Simulation summary

## FePO4 (I-4), start: r²SCAN
spin-polarised G0W0@r2SCAN (with PBEsol+U's spin-orbit coupling added) results
G0W0 quasiparticle band gap including spin-orbit coupling (r2SCAN starting point): 5.08 eV
splitting between majority- and minority-spin CBMs in r²SCAN-based G0W0 with spin-orbit interaction: 0.00 eV
E(lowest empty d) − E_CBM (G₀W₀/r²SCAN + SOC): 0.00 eV